Computed values

Sr$_3$Te$_2$S (I4/mmm), point defect S$_{\mathrm{Te}}$, growth conditions most conducive to defect formation | r2SCAN+rVV10 with HSE06 band edges | defect formation energy at mid-gap 0.14 eV